First-principles data

| Compound | Symmetry | System | Method | N adsorption energy (RPA) [eV] |
|---|---|---|---|---|
| C49 TiSi2 | Cmcm | (131) surface, sites: 1 | RPA, on RPBE's structures | -0.93 |